DFT results

crystal, space group, theory, volume of the conventional unit cell (60 atoms) [Å³]
Ag5PO4, "P-1, No. 2", r²SCAN+rVV10, 846.6